Computed values

| formula | space group | theory | shear modulus μ [GPa] | Young's modulus E [GPa] | lateral contraction ratio ν | crystal density [g/cm^3] | bulk modulus [GPa] | universal anisotropy index A^U |
|---|---|---|---|---|---|---|---|---|
| intermetallic La<sub>3</sub>In<sub>4</sub>Ga<sub>2</sub> | C2/m, no. 12 | r2SCAN | 39.8 | 97.2 | 0.22 | 6.72 | 55.7 | 0.53 |